DFT results

Q: What does PBEsol give for niobium monophosphide (I41md, No. 109)?
A: The volume of the conventional unit cell (Z = 4) is 124.4 Å³ and the volume per atom is 15.54 Å³.

Task: estimate the PBE result for Fe9CaSi2 (I41/amd, No. 141).
Answer: volume of the conventional unit cell 624.0 Å³ and number of atoms in the cell 48

Q: What does r2SCAN give for Sn4FeMn (I422, No. 97)?
A: The volume of the conventional unit cell is 240.7 Å³ and the number of atoms in the cell is 12.

Task: estimate the PBE+U result for SbNi2GaO6 (R3, No. 146).
Answer: volume of the conventional unit cell (hexagonal axes, 30 atoms) 320.1 Å³